Simulation summary

r²SCAN run on Nd4MgIr in F-43m finished: unit cell volume (96 atoms) = 2834 Å³